DFT results

Formula & Space group & Case & Method & Result \\
\hline
AgC5O3NH4S & C2 & - & r2SCAN+rVV10 & elastic constant C44 7.3 GPa; elastic constant C55 22.1 GPa; elastic constant C66 3.0 GPa; elastic constant C15 -34.5 GPa; elastic constant C25 -9.0 GPa; elastic constant C35 -8.1 GPa \\
(111) full-Heusler LiIrGa2 surface & - & - & DFT-r2SCAN & r2SCAN molecular adsorption energy of H2 -0.09 eV \\
Ca3RhO6 & R-3 & - & DFT-r2SCAN & E_hull 35 meV per atom; atomization energy per atom 5.11 eV/atom; density 3.87 g/cm³ \\
KSnAsS5 & Pbam & - & r2SCAN+rVV10 & K0 21 GPa \\
Na2BaMg(PO4)2 & P-3 & n-type carriers & r2SCAN + SOC & Seebeck coefficient at 900 K and a carrier concentration of 1e+18 cm⁻³ -538 uV/K; Seebeck coefficient at 900 K and a carrier concentration of 1e+19 cm⁻³ -342 uV/K; Seebeck coefficient at 900 K and a carrier concentration of 1e+20 cm⁻³ -159 uV/K \\
TlHF3 & C2/c & - & DFT-r2SCAN & EFG tensor eigenvalue Vzz for H 1.31 ×10²¹ V/m²; hydrogen electric field gradient (EFG) asymmetry parameter 0.05; abs(CQ) for H 0.091 MHz; highest pure quadrupole resonance frequency of hydrogen 0.069 MHz \\
InGaSiF6 & P3m1 & - & DFT-r2SCAN & DOS effective mass md* of the conduction band 4.0 mₑ; conduction-band effective DOS at room temperature 2e+20 cm^-3; energy offset of the second conduction band from the first 0.30 eV; mh 5.4 mₑ; hole DOS mass mdh 7.4 mₑ; 300 K effective density of valence-band states NV 5e+20 cm^-3 \\
Sn4Te2SeS & P2/m & - & DFT-HSE06 & theoretical band-gap energy (incl. SOC) 0.06 eV \\
Ga2SiSe & I-42d & - & DFT-r2SCAN & lattice thermal conductivity along the most conductive direction at room temperature (BTE, r2SCAN) 11.76 W/m·K \\
Pd8In2P & P4/mmm & - & DFT-r2SCAN & mean Bader charge on palladium atoms -0.22 e; mean Bader charge on indium atoms 0.84 e; mean Bader charge on phosphorus atoms 0.05 e \\
Mg2AuCu & P4/mmm & - & PET-OMAD-S (machine-learned potential) & G_VRH 31.58 GPa; polycrystalline Young's modulus (Hill) 83.63 GPa; elastic stiffness constant C11 135.6 GPa; elastic stiffness constant C12 25.93 GPa; elastic stiffness constant C13 74.16 GPa; elastic stiffness constant C33 94.33 GPa \\
Ta3Mn8Zn & P3m1 & - & DFT-r2SCAN & maximum spin moment within an atomic sphere 2.73 Bohr magnetons \\